First-principles data

r2SCAN run on As2SeY3 in Immm finished: average Bader charge of Y = 1.79 e, average Bader charge of As = -1.93 e, average Bader charge of Se = -1.52 e
r2SCAN with HSE06's shift run on amorphous Zr34Al33La33 oxide (remark: a learned potential made the glass) finished: calculated optical band gap Eg from the Tauc plot = 5.46 eV, n at 633 nm = 1.965
r2SCAN with HSE06's shift run on amorphous Zn43Al33Sn24 oxide (remark: a learned potential made the glass) finished: n at 633 nm = 1.900
HSE06 run on Sr4Ti4O11 in Amm2 finished: max abs(m) in Ti atomic spheres = 0.27 μ_B